Calculated properties

Calculations on SnGe3I8 [P-6m2, #187] with rev-vdW-DF2 yield a unit cell volume of 474.3 Å³, a number of formula units Z of 1 and a volume per atom of 39.53 Å³.
With r2SCAN, we obtain for ZrAuAgZn [Imm2, #44] a unit cell volume (Z = 2) of 141.1 Å³ and a volume per atom of 17.64 Å³.
With SevenNet-0 (machine-learned potential), we obtain for titanium difluoride [Fm-3m, #225] a unit cell volume (Z = 4) of 140.2 Å³.
With r2SCAN, we obtain for EuRu2P2 [I4/mmm, #139] a unit cell volume (Z = 2) of 173.8 Å³ and a volume per atom of 17.38 Å³.
Calculations on Li2Fe3SbO8 [P63mc, #186] with r2SCAN+U yield a unit cell volume of 294.0 Å³, a number of formula units Z of 2 and a volume per atom of 10.50 Å³.
Calculations on AcPtSi [P63/mmc] with r2SCAN yield a unit cell volume (Z = 2) of 143.8 Å³.
Calculations on CdHg3SeS3 [R3m] with PBEsol yield a unit cell volume (hexagonal axes) of 628.8 Å³, a number of atoms in the cell of 24 and a volume per atom of 26.20 Å³.
Calculations on Y3LiAl3Ge2 [P-62m, #189] with HSE06 yield a unit cell volume (Z = 1) of 179.7 Å³ and a volume per atom of 19.97 Å³.
With LDA, we obtain for SiSn [P-6m2, #187] a unit cell volume of 104.5 Å³ and a number of formula units Z of 2.
Calculations on MgZnHgTe3 [Imm2] with r2SCAN yield a unit cell volume (Z = 2) of 390.3 Å³.
Calculations on Ag2HgSiS4 [I-42m, #121] with HSE06 yield a unit cell volume of 361.5 Å³ and a number of formula units Z of 2.
Calculations on CrCoGe [P63/mmc, #194] with PBEsol yield a unit cell volume (Z = 2) of 70.87 Å³.
Calculations on Na5USe5 [C2/m, #12] with r2SCAN+rVV10 yield a unit cell volume (Z = 2) of 599.3 Å³.
Calculations on Mg2BeHgTe4 [P-42m] with HSE06 yield a unit cell volume (8 atoms) of 247.0 Å³ and a volume per atom of 30.88 Å³.
Calculations on PtTe [R-3m, #166] with r2SCAN+D3(BJ) yield a unit cell volume (hexagonal axes, 12 atoms) of 273.6 Å³.
Calculations on MgMn2Zn3S2Se4 [Cm, #8] with PBEsol yield a unit cell volume of 539.7 Å³ and a number of atoms in the cell of 24.
With SevenNet-l3i5 (machine-learned potential), we obtain for HfTi2N3 [Immm, #71] a unit cell volume (Z = 2) of 124.3 Å³ and a volume per atom of 10.36 Å³.
Calculations on ZrTiN2 [R-3m, #166] with PBEsol yield a unit cell volume (hexagonal axes) of 126.8 Å³ and a number of formula units Z of 3.
Calculations on Si3B7C3P7 [R3m] with PBE yield a unit cell volume (hexagonal axes) of 684.6 Å³ and a number of atoms in the cell of 60.
Calculations on In2Bi3Sb [P-6m2] with PBEsol yield a unit cell volume of 175.4 Å³, a number of atoms in the cell of 6 and a volume per atom of 29.23 Å³.
With r2SCAN, we obtain for BaMgTl3 [I-4m2] a unit cell volume (Z = 2) of 313.4 Å³.
Calculations on NbV3W2 [P3m1] with PET-MAD-S 1.6 (machine-learned potential) yield a unit cell volume (Z = 1) of 91.30 Å³.
With PET-OMAD-S (machine-learned potential), we obtain for tetragonal silver indium sulfide a unit cell volume of 382.3 Å³ and a number of atoms in the cell of 16.
With vdW-DF3-opt2, we obtain for thallium(I) telluride [C2/c, #15] a unit cell volume of 4405 Å³ and a number of formula units Z of 44.